Task: estimate the r2SCAN+rVV10 result for glassy Al0.37Si0.34La0.29O1.67 (remark: a learned potential made the glass).
Answer: vibrational entropy at 300 K 2.06 k_B per atom and zero-point energy 85.1 meV/atom

Q: What does r2SCAN give for CdInSbSe (space group R3m)?
A: The lowest Γ-point phonon frequency excluding acoustic modes (imaginary reported as negative) is 33.78 1/cm, the average linear CTE at room temperature is 6.758 ×10⁻⁶ K⁻¹, the Grüneisen coefficient at a temperature of 300 K is 0.755, the heat capacity Cp at room temperature is 97.04 J/(mol K) and the entropy (298.15 K) is 173.80 J/(mol K).

Q: What does r2SCAN+rVV10 give for HfScCa2Sb4 (space group P2/m)?
A: The energy above hull (E_hull) is 19 meV/atom, the atomisation energy per atom is 4.31 eV per atom, the total density of states (TDOS) at EF is 0.26 per eV per atom, the Sommerfeld parameter γ from the bare DOS at EF is 4.88 mJ/(mol K²), the D_calc is 5.87 g/cm3 and the energy of formation including the spin-orbit interaction is -0.998 eV per atom.

Task: estimate the PBEsol+DMFT result for the (10-10) surface of Ti2ZnAl3 (space group P63/mmc) (4.4 Å film).
Answer: Sommerfeld coefficient 13.566 mJ/(mol K²)

Q: What does r2SCAN+rVV10 give for TlAuRbSb (space group Amm2)?
A: The energy above hull (E_hull) is 75 meV/atom, the atomisation energy per atom is 2.73 eV per atom, the total density of states (TDOS) at EF is 0.15 per eV per atom, the Sommerfeld parameter γ from the bare DOS at EF is 1.40 mJ/(mol K²), the D_calc is 7.76 g/cm3 and the energy of formation including the spin-orbit interaction is -0.260 eV per atom.

Q: What does r2SCAN give for PtLaGe2 (space group Cmcm)?
A: The S_vib at 50 K is 20.8 J/(mol K), the S_vib at 100 K is 60.8 J/(mol K), the S_vib at 200 K is 118.8 J/(mol K), the S_vib at 298 K is 156.4 J/(mol K), the S_vib at 600 K is 224.8 J/(mol K) and the S_vib at 1000 K is 275.2 J/(mol K).

Task: estimate the r2SCAN result for ZrTe4 (space group P4/mcc).
Answer: lowest Γ-point phonon frequency excluding acoustic modes (imaginary reported as negative) 57.38 1/cm, average linear CTE at room temperature 12.50 ×10⁻⁶ K⁻¹, Grüneisen coefficient at a temperature of 300 K 0.832, heat capacity Cp at room temperature 123.15 J/(mol K) and entropy (298.15 K) 214.60 J/(mol K)

Q: What does PBEsol+DMFT give for the Pt3V (0001) surface (space group P6_3/mmc) (film thickness 8.9 Å)?
A: The Sommerfeld coefficient is 15.904 mJ/(mol K²).

Task: estimate the PBEsol+DMFT result for Mn2NbHf (space group P4/mmm).
Answer: Sommerfeld coefficient 12.224 mJ/(mol K²)

Task: estimate the r2SCAN+rVV10 result for amorphous Si90H10 at 2.199 g/cm³ (remark: a learned potential made the glass).
Answer: vibrational entropy at 300 K 2.35 k_B per atom and zero-point energy 72.4 meV/atom

Task: estimate the PBEsol+DMFT result for CaF2-type nickel disilicide (NiSi2) (strained +4.5% in shear between [110] and [001]).
Answer: Sommerfeld coefficient 2.172 mJ/(mol K²)

Q: What does r2SCAN give for Y5Au2Sb (space group I4/mcm)?
A: The energy above hull (E_hull) is 7 meV/atom, the atomisation energy per atom is 4.62 eV per atom, the total density of states (TDOS) at EF is 0.83 per eV per atom, the Sommerfeld parameter γ from the bare DOS at EF is 15.60 mJ/(mol K²), the D_calc is 7.50 g/cm3 and the energy of formation including the spin-orbit interaction is -0.902 eV per atom.

Q: What does r2SCAN give for In2PtBa8 (space group C2/m)?
A: The energy above hull (E_hull) is 64 meV/atom, the atomisation energy per atom is 2.83 eV per atom, the total density of states (TDOS) at EF is 0.72 per eV per atom, the Sommerfeld parameter γ from the bare DOS at EF is 18.7 mJ/(mol K²), the D_calc is 5.27 g/cm3 and the energy of formation including the spin-orbit interaction is -0.392 eV per atom.

Task: estimate the r2SCAN+rVV10 result for C12H16N6Zn (space group Fddd).
Answer: constant-volume heat capacity (Cv, 50 K) 70 J/(mol K), constant-volume heat capacity (Cv, 100 K) 154 J/(mol K), constant-volume heat capacity (Cv, 200 K) 259 J/(mol K), constant-volume heat capacity (Cv, 298 K) 343 J/(mol K), constant-volume heat capacity (Cv, 600 K) 536 J/(mol K) and constant-volume heat capacity (Cv, 1000 K) 672 J/(mol K)

Q: What does r2SCAN+U give for SrCrAsO6 (space group P312)?
A: The constant-volume heat capacity (Cv, 50 K) is 26.1 J/(mol K), the constant-volume heat capacity (Cv, 100 K) is 63.9 J/(mol K), the constant-volume heat capacity (Cv, 200 K) is 124.2 J/(mol K), the constant-volume heat capacity (Cv, 298 K) is 162.0 J/(mol K), the constant-volume heat capacity (Cv, 600 K) is 204.3 J/(mol K) and the constant-volume heat capacity (Cv, 1000 K) is 216.9 J/(mol K).

Task: estimate the r2SCAN result for Al2Co15La2 (space group R-3m).
Answer: energy above hull (E_hull) 74 meV/atom, atomisation energy per atom 4.58 eV per atom, total density of states (TDOS) at EF 0.66 per eV per atom, Sommerfeld parameter γ from the bare DOS at EF 29.6 mJ/(mol K²) and D_calc 7.93 g/cm3

Task: estimate the r2SCAN result for SnPd12La3 (space group P4/mmm).
Answer: energy above hull (E_hull) 13 meV/atom, atomisation energy per atom 4.74 eV per atom, total density of states (TDOS) at EF 0.23 per eV per atom, Sommerfeld parameter γ from the bare DOS at EF 8.5 mJ/(mol K²), D_calc 10.49 g/cm3 and energy of formation including the spin-orbit interaction -0.723 eV per atom

Task: estimate the a learned potential, harmonic, at constant volume, without any electrons' part, on a structure that the potential relaxed and DFT didn't result for GaGd3O6 (space group Cmc2_1).
Answer: harmonic heat capacity at 298 K by a learned potential 200 J/(mol K)

Q: What does PBEsol+DMFT give for Co6PtMo (space group P4/mmm)?
A: The Sommerfeld coefficient is 64.336 mJ/(mol K²).

Task: estimate the PBEsol+DMFT result for HgV3 (space group Pm-3n).
Answer: Sommerfeld coefficient 37.052 mJ/(mol K²)

Q: What does r2SCAN give for Sn4Cu3PdBa2 (space group P-4m2)?
A: The energy above hull (E_hull) is 65 meV/atom, the atomisation energy per atom is 3.73 eV per atom, the total density of states (TDOS) at EF is 0.47 per eV per atom, the Sommerfeld parameter γ from the bare DOS at EF is 11.0 mJ/(mol K²), the D_calc is 7.28 g/cm3 and the energy of formation including the spin-orbit interaction is -0.442 eV per atom.

Task: estimate the PBEsol+DMFT result for MoTaTe4 (space group Amm2).
Answer: Sommerfeld coefficient 8.658 mJ/(mol K²)

Task: estimate the r2SCAN result for Zn5MgY6 (space group Immm).
Answer: energy above hull (E_hull) 9 meV/atom, atomisation energy per atom 3.15 eV per atom, total density of states (TDOS) at EF 0.87 per eV per atom, Sommerfeld parameter γ from the bare DOS at EF 24.5 mJ/(mol K²) and D_calc 5.25 g/cm3

Task: estimate the r2SCAN result for Ni7Si (space group Fm-3m).
Answer: energy above hull (E_hull) 20 meV/atom, atomisation energy per atom 4.85 eV per atom, total density of states (TDOS) at EF 0.85 per eV per atom, Sommerfeld parameter γ from the bare DOS at EF 16.08 mJ/(mol K²) and D_calc 8.68 g/cm3